{"compound": "Co2N", "space_group": "P42/mnm", "method": "DFT-r2SCAN", "average DOS within approximately ±0.2 eV of the Fermi level [states/eV per atom]": 0.829}
{"compound": "Cl6 Na1 Sr1 Tb1", "space_group": "P-31c, #163", "method": "r2SCAN+rVV10 shifted to the HSE06 gap", "refractive index at 589 nm (E ⊥ c)": 1.70, "index of refraction for c-polarized light (589 nm)": 1.69}
{"compound": "Au2 C1", "space_group": "P63/mmc, #194", "system": "fixed Au2B cell", "method": "PET-OMat-S (machine-learned potential)", "remark": "without LO-TO splitting", "highest Γ-point phonon frequency [cm-1]": 244}
{"compound": "Fe1 Ir2 Zn1", "space_group": "P4/mmm, #123", "method": "MACE-MPA-0 (machine-learned potential)", "remark": "not the ground state", "B_0 [GPa]": 219}
{"compound": "Ge1 O4 Pb1", "space_group": "P21/c, #14", "method": "DFT-r2SCAN", "mean separation ⟨d⟩ between lead and its 6 closest neighbors [Å]": 2.211, "mean separation ⟨d⟩ between germanium and its 6 closest neighbors [Å]": 1.924}
{"compound": "B1 Ga2 Ir2 Sr2", "space_group": "C2/m, #12", "method": "DFT-r2SCAN", "maximum ρλ over the transport axes [×10⁻¹⁶ Ω m²]": 38.1}
{"compound": "Br5 Cs3 Na2", "space_group": "Immm, #71", "method": "r2SCAN+rVV10", "calculated direct band gap [eV]": 4.78}
{"compound": "HfTiN", "space_group": "P3m1", "method": "DFT-r2SCAN", "optical absorption per unit volume of a small spherical particle in water between 400 and 700 nm [μm²/μm³]": 16, "optical absorption per unit volume of a small spherical particle in water between 700 and 1350 nm [μm²/μm³]": 6.0}